DFT results

Formula & Space group & Method & Remark & Result \\
\hline
PtSe$_4$Ti & #10 & r2SCAN+D3(BJ) & - & unit-cell volume 131.5 Å³; number of atoms in the cell 6 \\
K2BaBe2H8 & R-3m & r2SCAN & - & cell volume V (hexagonal axes) 519.9 Å³; number of atoms in the cell 39; volume per atom 13.33 Å³ \\
H$_6$LaOs & #166 & MACE-MPA-0 (machine-learned potential) & doubtful: it relaxed to a cell whose proportions differ from the given one's by over 8% & unit cell volume (hexagonal axes, 24 atoms) 218.7 Å³ \\
PtTe2 & Pnma & r2SCAN+rVV10 & - & unit cell volume 312.2 Å³; number of formula units Z 4 \\
PbSiF6 & P42/mcm & r2SCAN+rVV10 & - & volume of the unit cell 204.2 Å³; number of atoms in the cell 16; volume per atom 12.76 Å³ \\
Ti2Ru3In & P4/mmm & HSE06 & - & unit cell volume 89.56 Å³; number of atoms in the cell 6 \\
HoCoZn4 & Pmma & PBE & - & volume of the conventional unit cell (12 atoms) 198.2 Å³ \\
Ti2O3 & C2/m & PBEsol & - & unit cell volume 205.6 Å³; number of formula units Z 4 \\
S$_3$SnSr$_2$ & #71 & HSE06 & - & volume of the unit cell 320.4 Å³; number of atoms in the cell 12 \\
Br$_3$I$_3$K$_2$Te & #160 & PBEsol & - & cell volume (hexagonal axes) 1039 Å³; number of formula units Z 3 \\
MgZn & P-6m2 & LDA & - & unit-cell volume 34.02 Å³; number of formula units Z 1 \\
CuNiW$_2$ & #123 & r2SCAN & - & cell volume V (4 atoms) 53.57 Å³; volume per atom 13.39 Å³ \\